Simulation summary

We ran HSE06 on La incorporated on the Hf sublattice paired with Si incorporated on the Hf sublattice in HfZrO$_4$ (space group #7) (an ordered alloy) (remark: some electrons of La_Hf–Si_Hf(-3) may be the host's own) and found that its metastable transition level above valence band (-2/-3) is 5.10 eV and its metastable transition level below conduction band (-2/-3) is 0.49 eV. We ran PET-MAD-S 1.6 (machine-learned potential) on ScGaN$_2$ (space group #156) (-1.5% uniaxial strain along [1-100]) and found that its lowest optical phonon at the zone centre (negative if imaginary) is 145.8 cm⁻¹. We ran r2SCAN on apatite-type Cd$_5$(PO$_4$)$_3$Cl and found that its bulk over shear modulus is 2.87, its longitudinal sound speed is 5.18 km/s, its transverse sound speed is 2.52 km/s, its mean sound speed is 2.84 km/s, its Debye temperature is 362 K and its minimum lattice thermal conductivity is 1.0 W/(m K). We ran r²SCAN+rVV10 on hexagonal ZnO(11$\bar{2}$0)/cubic SrMnO$_3$(100) and found that its work of separation is 2.88 J/m², its shortest distance across is 1.87 Å and its interface dipole is -0.707 eV. When SrPdAgAs$_2$ (space group #129) is calculated with r²SCAN+D3(BJ)-ATM, the volume is 21 Å³ per atom. When Ti$_3$NbIn$_2$C$_2$ (space group #156) is calculated with r2SCAN, the states at the Fermi level per eV per atom of its element (Ti 3d) is 0.46, the states at the Fermi level per eV per atom of its element (Nb 4d) is 0.62, the states at the Fermi level per eV per atom of its element (In 5s) is 0.017, the states at the Fermi level per eV per atom of its element (In 5p) is 0.087 and the states at the Fermi level per eV per atom of its element (C 2p) is 0.019. When Na4U3TiN8 (space group C2) is calculated with r²SCAN shifted to the HSE06 gap, the refractive index at long wavelengths is 2.53, the electronic permittivity is 6.42, the refractive index at 589 nm is 2.81, the birefringence at long wavelengths is 0.599, the birefringence at 589 nm is 0.897 and the onset of direct absorption at 1 per μm is 2.42 eV. When AgZn$_2$Ga$_3$ (space group #70) is calculated with r2SCAN, the formation energy is 0.1 eV per atom. When Pd6Cu2Zn (space group Fmmm) is calculated with r2SCAN, the quadrupole coupling size (Zn) is 3.30 MHz and the highest NQR line (Zn) is 0.988 MHz. When Ag6ClF5 (space group C2/m) is calculated with r²SCAN shifted to the HSE06 gap, the calculated onset above band gap is 1.42 eV, the onset of direct absorption at 10 per μm is 3.36 eV, the direct absorption at 589 nm is 0.46 per μm and the efficiency of an ideal solar cell 0.5 μm thick by direct absorption is 10.6 %. We ran r2SCAN on PdCu$_2$Ga$_2$ (space group #12) and found that its quadrupole coupling size (Cu) is 8.11 MHz, its highest NQR line (Cu) is 4.06 MHz, its field gradient Vzz (Ga) is -5.15 ×10²¹ V/m², its field gradient's asymmetry (Ga) is 0.63, its quadrupole coupling size (Ga) is 21.3 MHz and its highest NQR line (Ga) is 11.3 MHz. We ran r²SCAN+rVV10 with HSE06 band edges on antiperovskite Sr$_3$BiN(100)/cubic RbCl(100) and found that its valence offset (film less substrate) is 5.08 eV and its conduction offset (film less substrate) is -0.49 eV. When Cu$_4$Zn$_3$Ga$_2$ (space group #123) is calculated with r2SCAN, the mean surface energy of the equilibrium shape is 1.20 J/m², the share of the equilibrium shape on its main form of face is 43 %, the flatness of the equilibrium shape is 1.052, the elongation of the equilibrium shape is 1, the sphericity of the equilibrium shape is 0.93 and the formation energy of a 5 nm particle is 0.030 eV per atom. We ran r²SCAN with HSE06 band edges on the H interstitial in delafossite CuScO$_2$ (space group #166) and found that its emission width at 300 K (hole capture at charge -1) is 0.44 eV. When MgMoPd$_6$ (space group #123) is calculated with r2SCAN (remark: metallic, and in good metals electrons carry most of the heat), the electronic thermal conductivity by Wiedemann Franz at 300 K is 23 W/(m K), the bulk over shear modulus is 2.11, the longitudinal sound speed is 5.23 km/s, the transverse sound speed is 2.82 km/s, the mean sound speed is 3.15 km/s, the Debye temperature is 380 K and the minimum lattice thermal conductivity is 1.0 W/(m K). When BaIn2(P2O7)2 (space group C2/c) (at 600 K) is calculated with r2SCAN, the cubic forces at classical thermal displacements percent of harmonic is 18, the four phonon percent of heat carrying phonons scattering is 24 and the tunnelling percent of conductivity is 62. When C4H5CdN2O4P (space group P21/c) is calculated with r²SCAN+rVV10, the electron mass within layers is 4.2 m_e, the electron density of states mass is 4.6 m_e, the effective density of conduction states at 300 K is 2.5e+20 per cm³, the distance to the next conduction band is 0.04 eV, the hole mass is 2.7 m_e and the hole mass within layers is 3.7 m_e. We ran SevenNet-l3i5 (machine-learned potential) on Co$_2$PbGe$_2$ (space group #164) and found that its lowest optical phonon at the zone centre (negative if imaginary) is -89.83 cm⁻¹. We ran r²SCAN+rVV10 on Tl$_5$AtBr$_8$ (space group #82) and found that its energy above hull is 25 meV/atom, its density is 6.54 g/cm³ and its formation energy with spin-orbit coupling is -0.678 eV/atom. We ran r2SCAN on ScPdIn$_5$ (space group #123) and found that its plasma frequency is 5.26 eV, its rms Fermi velocity is 8.11 ×10⁵ m/s, its resistivity times mean free path is 15.1 ×10⁻¹⁶ Ω m², its lowest plasma frequency is 3.75 eV, its highest plasma frequency is 5.88 eV and its resistivity times mean free path along best axis is 12.4 ×10⁻¹⁶ Ω m². We ran HSE06 on Tl$_3$TaSeS$_3$ (space group #160) and found that its calculated least direct gap is 2.85 eV, its calculated band gap with spin-orbit coupling is 2.37 eV and its calculated least direct gap with spin-orbit coupling is 2.55 eV. We ran r²SCAN shifted to the HSE06 gap on Li3Rh2US6 (space group C2/m) and found that its refractive index at 589 nm (along b) is 1.97, its refractive index at 589 nm (along a) is 2.03 and its refractive index at 589 nm (perpendicular to the ab plane) is 2.94. When LaYCu$_2$Ge$_2$ (space group #164) is calculated with vdW-DF2, the volume is 22 Å³ per atom. We ran r2SCAN on Sc$_3$Fe$_4$Ge$_4$ (space group #71) and found that its largest atomic moment is 2.55 μB, its magnetisation is 0.00 T, its size of the spin polarisation at Fermi level is 0.00 % and its lead of parallel spins over the best other order is -50 meV per magnetic atom. When SrZnAsF (space group #129) is calculated with AFQMC on cohesion (with the RPA's size correction), the cohesive energy by AFQMC is 3.742 eV per atom and the share of the cohesive energy that comes from correlation is 35 %. When amorphous Sn63Zn37 oxide is calculated with r²SCAN+rVV10 (remark: a learned potential made the glass; this method failed its lab check; its conductivities tend to be low), the Allen-Feldman thermal conductivity (600 K) is 0.915 W/(m K). We ran r²SCAN+rVV10 on cubic TiN(100)/monoclinic YTaO$_4$(010) and found that its shortest distance across is 2.19 Å and its interface dipole is -0.575 eV. When Zr$_3$PdZn$_2$ (space group #123) is calculated with r2SCAN, the elastic constant C33 is 146.3 GPa, the elastic constant C44 is 45.03 GPa, the Drude plasma energy (mean over directions) is 3.529 eV, the Drude plasma energy (in the basal plane) is 3.546 eV, the Drude plasma energy (along c) is 3.495 eV and the resistivity times mean free path, ρλ (mean over directions) is 13.92 10⁻¹⁶ Ω m². We ran r2SCAN on Sc$_2$NiIr (space group #225) and found that its absorption of a small sphere in water (400 to 700 nm) is 20 μm²/μm³ and its absorption of a small sphere in water (700 to 1350 nm) is 6.5 μm²/μm³. When Pd4Au4In (space group I4/mmm) is calculated with r2SCAN, the shear modulus is 36.5 GPa, the Young's modulus is 102 GPa, the Poisson ratio is 0.39, the density is 14.8 g/cm³, the hydrostatic bulk modulus is 160 GPa and the universal anisotropy index is 1.4. When Si$_4$C$_3$Ge (space group #25) (+2% biaxial strain in the (001) plane) is calculated with PBEsol, the volume is 13 Å³ per atom. We ran HSE06 on Ca3Ga2P4 (space group C2/c) and found that its calculated least direct gap is 1.78 eV and its calculated band gap with spin-orbit coupling is 1.68 eV.